First-principles data

At the r2SCAN level, tetragonal Hf₄Ru₅Sn in P4/mmm shows a states at Fermi level with spin-orbit coupling of 0.13 per eV per atom.
According to r2SCAN, V4AgGaC2 in P-6m2 has a nearest neighbours (V–C) of 1.99 Å, a nearest neighbours (V–Ga) of 2.69 Å and a nearest neighbours (V–Ag) of 2.87 Å.
According to HSE06, cubic Dy₃Ga₅O₁₂ (DyGG) in Ia-3d has a formation energy of -2.7 eV/atom.
According to r2SCAN, orthorhombic Ca₃Au₂Al₃ in Pnma has a volume of 23 Å³/atom.
At the r2SCAN+rVV10 level, monoclinic CuGa₂Se₃Cl in Cm shows a calculated least direct gap of 0.92 eV.
At the HSE06 + spin-orbit coupling level, CB electrons in cubic YInF₆ in Fm-3m shows a highest power factor over relaxation time (300 K) of 3.3 ×10¹⁰ W/(m K² s), a highest power factor over relaxation time (600 K) of 9.1 ×10¹⁰ W/(m K² s) and a highest power factor over relaxation time (900 K) of 16 ×10¹⁰ W/(m K² s).
According to r2SCAN, orthorhombic Y₄AuAsSe₂ in Cmmm has a density of states within about 0.4 eV of the Fermi level of 0.504 states/eV per atom and an energy relative to the P2/m order of -11.36 meV/atom.
At the r2SCAN level, hexagonal Ba₃Sr₄(BO₃)₃F₅ in P6₃mc shows a bulk modulus of 75 GPa.
At the Boltzmann equation in r2SCAN, with Ca's mass set to 87.6 level, tetragonal CaFeO₄ (calcium ferrate(VI)) in I4₁/a (temperature: 300, mass of: Ca, mass: 87.6) (remark: without scattering by spins) shows a lattice thermal conductivity along b at 300 K by the Boltzmann equation in r2SCAN, with one element's mass changed of 3.10 W/(m K) and a lattice thermal conductivity along c at 300 K by the Boltzmann equation in r2SCAN, with one element's mass changed of 1.85 W/(m K).
At the r2SCAN level, triclinic ZnGa₃Al in P-1 shows an elastic constant (C45) of -4.8 GPa, an elastic constant (C46) of -2.7 GPa and an elastic constant (C56) of 5.2 GPa.
According to r2SCAN+rVV10, tetragonal ThCl₄ (thorium chloride) in I4₁/a (T = 300 K) has a cubic forces at classical thermal displacements percent of harmonic of 17, a four phonon percent of heat carrying phonons scattering of 7 and a tunnelling percent of conductivity of 7.
According to r2SCAN, hexagonal ScPd₅ in P-62m has an absorption of a small sphere in water (400 to 700 nm) of 15 μm²/μm³ and an absorption of a small sphere in water (700 to 1350 nm) of 4.9 μm²/μm³.